| compound | space group | method | O 2p PDOS per atom integrated over occupied states | centre of gravity of the occupied O 2p states with respect to the top of the valence band [eV] |
|---|---|---|---|---|
| rubidium tellurate (Rb2TeO4) | C2/m | r2SCAN meta-GGA | 5.0 | -1.26 |